DFT results

Q: What does r2SCAN give for PtZnSr2O6 (space group R-3)?
A: The energy above hull is 34 meV/atom, the cohesive energy is 4.58 eV/atom, the states at Fermi level is 0.36 per eV per atom, the unenhanced Sommerfeld coefficient is 8.4 mJ/(mol K²), the density is 7.12 g/cm³ and the formation energy with spin-orbit coupling is -1.822 eV/atom.

Q: What does r2SCAN, harmonic, at constant volume give for SnHfO4 (space group P2/c)?
A: The harmonic heat capacity at 298 K by r2SCAN is 112.8 J/(mol K).